{"compound": "rock-salt InAs", "space_group": "Fm-3m", "method": "GGA-PBEsol", "unit-cell volume (8 atoms) [Å³]": 180.9}
{"compound": "AuSbTe", "space_group": "C2/m", "method": "r2SCAN+rVV10", "unit-cell volume (Z = 4) [Å³]": 353.5, "volume per atom [Å³]": 29.46}